formula, space group, case, functional, remark, formation energy with the Fermi level at midgap [eV]
magnesium zinc sulfide MgZnS₂, "P-4m2, no. 115", "zinc on the magnesium site, in the growth that favours it most", r²SCAN with HSE06 band edges, -, -0.05
AgSO₃F, "P2₁, no. 4", "fluorine on the oxygen site, site 2a at 0.06 0.27 0.75, in the growth that favours it most", r²SCAN with HSE06 band edges, -, 0.77
magnesium cadmium zinc selenide Mg₂CdZnSe₄, "I-42m, no. 121", "vacancy on the zinc sublattice, in the growth that favours it most", r²SCAN+rVV10 with HSE06 band edges, further charges may be stable, 1.78
BaBiSe₂F, "P4/nmm, no. 129", "vacancy on the fluorine sublattice, in the growth that favours it most", r²SCAN+rVV10 with HSE06 band edges, "By its imaginary polar vibration the perfect crystal would distort at 0 K, and these numbers are for the undistorted form", -0.22
magnesium zinc telluride Mg₃ZnTe₄, "P-43m, no. 215", "fluorine at the tellurium position, in the growth that favours it most", r²SCAN+rVV10 with HSE06 band edges, -, 1.76
magnesium arsenide MgAs₄, "P4₁2₁2, no. 92", "carbon at the arsenic position, site 8b at 0.07 0.68 0.8, in the growth that favours it most", r²SCAN with HSE06 band edges, -, 2.73
half-Heusler TiCoSb, "F-43m, no. 216", "vacancy on the antimony sublattice, in the growth that favours it most", r²SCAN with HSE06 band edges, -, 4.70
yttrium aluminum oxide YAlO₃, "Pnma, no. 62", "magnesium at the aluminum position, in the growth that favours it most", r²SCAN with HSE06 band edges, further charges may be stable, -0.87
Ca2(C2O4)Cl2·2H2O, C2/m, "N on O's site, site 8j at 0.11 0.32 0.99, in equilibrium with the phases into which the crystal would decompose", r²SCAN with HSE06 band edges, -, 3.06
Mg2CdZn2Te5, I-4m2, "Al on Mg's site, in the growth that favours it most", r²SCAN+rVV10 with HSE06 band edges, further charges may be stable, 0.11
SrCa8As6, R-3, "O on As's site, in the growth that favours it most", r²SCAN+rVV10 with HSE06 band edges, -, 1.41
ZrS2, P63mc, "Nb on Zr's site, in the growth that favours it most", r²SCAN+rVV10 with HSE06 band edges, -, 0.59
rhombohedral Sb₂Te₃, -, "tellurium on the antimony site, in the growth that favours it most", r²SCAN+rVV10 with HSE06 band edges, -, 0.49
bismuth indium telluride BiIn₃Te₆, "P2₁/m, no. 11", "native tellurium interstitial, in the growth that favours it most", r²SCAN+rVV10 with HSE06 band edges, further charges may be stable, 0.65
rubidium silver niobium sulfide Rb₂AgNbS₄, "Fddd, no. 70", "barium at the rubidium position, in the growth that favours it most", r²SCAN+rVV10 with HSE06 band edges, further charges may be stable, 0.87
Cu2CdSnTe3S, Cm, "Nd on Cd's site, in the growth that favours it most", r²SCAN+rVV10 with HSE06 band edges, further charges may be stable, 1.99
barium palladium telluride BaPdTe, "I4₁md, no. 109", "selenium at the tellurium position, in the growth that favours it most", r²SCAN+rVV10 with HSE06 band edges, -, 0.53
AuOF, R-3, "Tm on Au's site, in equilibrium with the phases into which the crystal would decompose", r²SCAN with HSE06 band edges, -, 3.16
zinc tin oxide ZnSn₂O₅, "Cmcm, no. 63", "nitrogen at the oxygen position, site 4c at 0 0.78 0.25, in the growth that favours it most", r²SCAN with HSE06 band edges, -, 2.79
BaPr2Sc2O7, P42/mnm, "Pr vacancy, in the growth that favours it most", r²SCAN with HSE06 band edges, further charges may be stable, 0.69
2H-GaSb, -, "oxygen at the antimony position, in the growth that favours it most", r²SCAN+rVV10 with HSE06 band edges, further charges may be stable, 2.51
In₃SbSe₆, "P2₁/m, no. 11", "vacancy on the selenium sublattice, site 2e at 0.64 0.25 0.06, in the growth that favours it most", r²SCAN+rVV10 with HSE06 band edges, "further charges may be stable; By its imaginary polar vibration the perfect crystal would distort at 0 K, and these numbers are for the undistorted form", 0.36
alpha-TiNBr, -, "selenium at the bromine position, in equilibrium with the phases into which the crystal would decompose", r²SCAN+rVV10 with HSE06 band edges, -, 1.22
tantalum palladium selenide Ta₂Pd₃Se₈, "Pbam, no. 55", "vacancy on the tantalum sublattice, in the growth that favours it most", r²SCAN with HSE06 band edges, -, 2.62